Q: What does HSE give for Pd5Cu (space group P-6m2, #187)?
A: The unit cell volume (Z = 1) is 87.25 Å³.

Task: estimate the r²SCAN result for InBPAs (space group R3m).
Answer: unit cell volume (hexagonal axes, 12 atoms) 233.9 Å³

Q: What does HSE06+D3 give for TaO2I (space group Cmcm)?
A: The unit cell volume (Z = 4) is 309.1 Å³ and the volume per atom is 19.32 Å³.

Task: estimate the r2SCAN+U result for Sr2YFeO6 (space group P21/c).
Answer: volume of the conventional unit cell (Z = 2) 259.0 Å³

Task: estimate the PET-MAD-S 1.6 (machine-learned potential) result for anti-Ruddlesden–Popper Ca4As2O (space group I4/mmm).
Answer: cell volume 316.0 Å³, number of formula units Z 2 and volume per atom 22.57 Å³

Task: estimate the optB88-vdW result for HfZr3N4 (space group Cmmm).
Answer: conventional cell volume 191.6 Å³ and number of formula units Z 2

Task: estimate the r²SCAN result for Co7IrGe8 (space group R3, #146).
Answer: cell volume (hexagonal axes) 595.5 Å³ and number of formula units Z 3

Q: What does r²SCAN give for Rh3Pt6ZnCd2 (space group C2/m, #12)?
A: The cell volume V is 364.4 Å³ and the number of formula units Z is 2.

Q: What does BLYP give for Magnéli phase tetravanadium heptoxide?
A: The cell volume V is 231.2 Å³, the number of formula units Z is 2 and the volume per atom is 10.51 Å³.

Q: What does vdW-DF give for lutetium polonide (LuPo) (space group Fm-3m, #225)?
A: The unit cell volume (8 atoms) is 260.0 Å³.

Q: What does r²SCAN give for Ag9Cu (space group P4/mmm)?
A: The unit cell volume is 167.2 Å³ and the number of atoms in the cell is 10.

Q: What does r²SCAN give for Ba2Sn7 (space group R-3m, #166)?
A: The unit cell volume (hexagonal axes, 54 atoms) is 1727 Å³ and the volume per atom is 31.98 Å³.